{"formula": "Co3GeSi2", "sg": "P6/mmm", "xc": "r²SCAN", "energy above hull (E_hull) [meV atom⁻¹]": 99, "cohesion energy [eV atom⁻¹]": 4.82, "total DOS at the Fermi energy [per eV per atom]": 0.29, "unenhanced Sommerfeld coefficient γ [mJ/(mol K²)]": 4.08, "calculated density [g/cm³]": 6.72}
{"formula": "tetragonal ThSbSe", "sg": "P4/nmm, tetragonal", "xc": "r2SCAN+rVV10", "energy above hull (E_hull) [meV atom⁻¹]": 26, "cohesion energy [eV atom⁻¹]": 5.42, "total DOS at the Fermi energy [per eV per atom]": 0.43, "unenhanced Sommerfeld coefficient γ [mJ/(mol K²)]": 3.06, "calculated density [g/cm³]": 9.02, "formation energy with SOC [eV atom⁻¹]": -1.462}
{"formula": "rhombohedral Ti2Cr2CN3", "sg": "R-3m, rhombohedral", "case": "(11-20) slab, 5.9 Å thin film", "xc": "PBEsol+DMFT", "linear specific heat coefficient γ [mJ/(mol K²)]": 28.352}
{"formula": "monoclinic ordered Ga1.5Al1.5O4", "sg": "Cm, monoclinic", "xc": "r2SCAN, quasi-harmonic to first order, at constant pressure, with the electrons' part, if any", "r2SCAN-calculated heat capacity Cp at 300 K [J/(mol K)]": 123.2}
{"formula": "YGaSi", "sg": "Imma", "xc": "r²SCAN", "lattice vibrational entropy at 50 K [J/(mol K)]": 8.4, "lattice vibrational entropy at 100 K [J/(mol K)]": 30.0, "lattice vibrational entropy at 200 K [J/(mol K)]": 66.9, "lattice vibrational entropy at 298 K [J/(mol K)]": 93.0, "lattice vibrational entropy at 600 K [J/(mol K)]": 142.8, "lattice vibrational entropy at 1000 K [J/(mol K)]": 180.3}
{"formula": "olivine lithium manganese(II) phosphate (LiMnPO4)", "xc": "r2SCAN+U", "constant-volume heat capacity at 50 K [J/(mol K)]": 15.4, "constant-volume heat capacity at 100 K [J/(mol K)]": 49.7, "constant-volume heat capacity at 200 K [J/(mol K)]": 95.2, "constant-volume heat capacity at 298 K [J/(mol K)]": 120.4, "constant-volume heat capacity at 600 K [J/(mol K)]": 154.0, "constant-volume heat capacity at 1000 K [J/(mol K)]": 166.6}
{"formula": "tetragonal SrTe2", "sg": "I4/mcm, tetragonal", "xc": "PET-OMAD-S (machine-learned potential)", "average linear CTE at 300 K [ppm/K]": 20.77, "linear thermal expansion coefficient perpendicular to the c axis at 300 K [ppm/K]": 11.55, "linear expansion coefficient α∥c at 300 K [ppm/K]": 39.22, "Grüneisen parameter at 300 K": 1.847, "molar heat capacity at constant pressure and 300 K [J/(mol K)]": 75.90, "absolute entropy at 298.15 K [J/(mol K)]": 142.23}
{"formula": "orthorhombic gallium orthovanadate (GaVO4)", "sg": "Cmcm, orthorhombic", "xc": "PBEsol", "lowest zone-center optical phonon frequency (negative if imaginary) [1/cm]": 148.1, "average linear CTE at 300 K [ppm/K]": 6.370, "Grüneisen parameter at 300 K": 0.720, "molar heat capacity at constant pressure and 300 K [J/(mol K)]": 109.14, "absolute entropy at 298.15 K [J/(mol K)]": 102.84, "⟨ε∞⟩": 4.442}
{"formula": "monoclinic La3PTe2", "sg": "C2/m, monoclinic", "xc": "r2SCAN+rVV10", "energy above hull (E_hull) [meV atom⁻¹]": 0.0, "cohesion energy [eV atom⁻¹]": 5.43, "total DOS at the Fermi energy [per eV per atom]": 0.47, "unenhanced Sommerfeld coefficient γ [mJ/(mol K²)]": 6.72, "calculated density [g/cm³]": 6.16, "formation energy with SOC [eV atom⁻¹]": -1.888}
{"formula": "hexagonal TaSiC2", "sg": "P63mc, hexagonal", "xc": "PBEsol", "lowest zone-center optical phonon frequency (negative if imaginary) [1/cm]": 64.18, "average linear CTE at 300 K [ppm/K]": 2.193, "Grüneisen parameter at 300 K": 0.582, "molar heat capacity at constant pressure and 300 K [J/(mol K)]": 69.12, "absolute entropy at 298.15 K [J/(mol K)]": 68.72}
{"formula": "HfNb2N", "sg": "P4/nmm", "xc": "PBEsol+DMFT", "linear specific heat coefficient γ [mJ/(mol K²)]": 7.124}
{"formula": "VCrZn4", "sg": "F-43m", "xc": "r²SCAN", "energy above hull (E_hull) [meV atom⁻¹]": 16, "cohesion energy [eV atom⁻¹]": 2.44, "total DOS at the Fermi energy [per eV per atom]": 0.47, "unenhanced Sommerfeld coefficient γ [mJ/(mol K²)]": 6.60, "calculated density [g/cm³]": 7.13}
{"formula": "amorphous B55Si45 oxide", "xc": "r2SCAN+rVV10", "remark": "a learned potential made the glass; the cells have voids", "S_vib(300 K) [k_B per atom]": 1.66, "zero-point vibrational energy [meV atom⁻¹]": 118}
{"formula": "orthorhombic W2TaNbC4", "sg": "Pmmm, orthorhombic", "case": "lattice fixed to that of Ti2TaNbC4", "xc": "PBEsol+DMFT", "linear specific heat coefficient γ [mJ/(mol K²)]": 7.680}
{"formula": "tetragonal Mg3TiRh4", "sg": "P4/mmm, tetragonal", "xc": "PBEsol+DMFT", "linear specific heat coefficient γ [mJ/(mol K²)]": 7.960}
{"formula": "Ti2Ge", "sg": "I4/mcm", "xc": "PBEsol+DMFT", "linear specific heat coefficient γ [mJ/(mol K²)]": 4.551}
{"formula": "CaYIrO6", "sg": "P-31c", "xc": "r²SCAN", "energy above hull (E_hull) [meV atom⁻¹]": 119, "cohesion energy [eV atom⁻¹]": 5.45, "total DOS at the Fermi energy [per eV per atom]": 0.38, "unenhanced Sommerfeld coefficient γ [mJ/(mol K²)]": 8.01, "calculated density [g/cm³]": 5.62, "formation energy with SOC [eV atom⁻¹]": -2.082}
{"formula": "hexagonal TiMoS2Te2", "sg": "P-6m2, hexagonal", "case": "lattice fixed to that of ZrMoS2Te2", "xc": "PBEsol+DMFT", "linear specific heat coefficient γ [mJ/(mol K²)]": 8.838}
{"formula": "fluorite-type CoSi2", "sg": "Fm-3m", "measured": "linear thermal expansion coefficient = 10.14 10⁻⁶/K, heat capacity = 65.47 J/(mol K) (298.15 K), standard entropy = 15.3 cal/(mol K) (CaF2 type, 298 K)", "xc": "r²SCAN", "average linear CTE at 300 K [ppm/K]": 7.822, "Grüneisen parameter at 300 K": 1.672, "molar heat capacity at constant pressure and 300 K [J/(mol K)]": 64.23, "absolute entropy at 298.15 K [J/(mol K)]": 59.43}
{"formula": "CeTh5N6", "sg": "C2/m", "xc": "r²SCAN", "energy above hull (E_hull) [meV atom⁻¹]": 0.0, "cohesion energy [eV atom⁻¹]": 6.94, "total DOS at the Fermi energy [per eV per atom]": 0.48, "unenhanced Sommerfeld coefficient γ [mJ/(mol K²)]": 13.7, "calculated density [g/cm³]": 11.15, "formation energy with SOC [eV atom⁻¹]": -1.731}
{"formula": "orthorhombic Nb2B3", "sg": "Imm2, orthorhombic", "xc": "PBEsol+DMFT", "linear specific heat coefficient γ [mJ/(mol K²)]": 7.520}
{"formula": "tetragonal LaIrIn2Bi", "sg": "P4/mmm, tetragonal", "xc": "r2SCAN+rVV10", "energy above hull (E_hull) [meV atom⁻¹]": 134, "cohesion energy [eV atom⁻¹]": 4.48, "total DOS at the Fermi energy [per eV per atom]": 0.62, "unenhanced Sommerfeld coefficient γ [mJ/(mol K²)]": 7.25, "calculated density [g/cm³]": 8.92, "formation energy with SOC [eV atom⁻¹]": -0.547}
{"formula": "SrCo6S8", "sg": "R-3", "xc": "r²SCAN", "energy above hull (E_hull) [meV atom⁻¹]": 141, "cohesion energy [eV atom⁻¹]": 4.23, "total DOS at the Fermi energy [per eV per atom]": 0.52, "unenhanced Sommerfeld coefficient γ [mJ/(mol K²)]": 18.3, "calculated density [g/cm³]": 4.76}
{"formula": "hexagonal LaPt4B", "sg": "P6/mmm, hexagonal", "xc": "r2SCAN, quasi-harmonic to first order, at constant pressure, with the electrons' part, if any", "r2SCAN-calculated heat capacity Cp at 300 K [J/(mol K)]": 142.2}